compound & symmetry & case & theory & remark & result \\
\hline
Mg$_{2}$Pd$_{3}$Si & Cmmm & - & r²SCAN & - & ω$_{p}$ 5.92 eV; v$_{F}$,rms 7.70 ×10⁵ m/s; bulk resistivity × electron mean free path 11.2 ×10⁻¹⁶ Ω m²; min. plasma freq. 5.74 eV; maximum plasma frequency 6.08 eV; ρλ product along the best axis 10.4 ×10⁻¹⁶ Ω m² \\
CaLaAl3O7 & P21 & (001) surface, ending in O over LaAlO, from the bulk band edges & HSE06 & - & conduction band minimum below the vacuum level 1.88 eV \\
MgMnSbO6 & P-31c & at 300 K & r2SCAN+U & metallic, and in good metals electrons carry most of the heat; the lattice part leaves out scattering by electrons, so may be too high & κ$_{lat}$ 5.4 W/mK; lattice thermal conductivity without isotope scattering 5.4 W/mK; phonon thermal conductivity κ$_{ph}$ in grains of size 100 nm 3.8 W/mK; lattice thermal diffusivity (D$_{lat}$) 1.9 mm²/s; volumetric heat capacity at constant volume 2.86 MJ/(m³ K); heat-capacity-weighted anharmonic phonon linewidth as a percentage of frequency 2.1 \\
LiYHf2N4 & Cmcm & - & r²SCAN & - & average volume per atom 11.6 Å³/atom \\
Al$_{2}$Au$_{8}$Ga & C2/m & - & r²SCAN & - & electronic density of states N(E$_{F}$) with SO coupling 0.22 per eV per atom \\
Ag$_{2}$Br$_{6}$CuPd & P1 & - & HSE06 & - & maximum magnitude of the atomic-sphere moment μ(Cu) 0.52 Bohr magnetons \\
tetragonal ZnGeAs$_{2}$ (100) deposited on tetragonal InGaP$_{2}$ (001) [zincblende (100)], lattice match 3 & - & - & r2SCAN+rVV10 with HSE06 band edges & not checked against measurements & valence band offset ΔE$_{v}$ (positive if lower in the substrate) 0.50 eV; conduction band offset ΔE$_{c}$ (positive if lower in the substrate) -0.26 eV \\
Ag2PbO2 & C2/c & (11-1) surface, ending in half a plane of Ag over PbO, from the bulk band edges & r²SCAN & - & conduction band minimum below the vacuum level 3.21 eV \\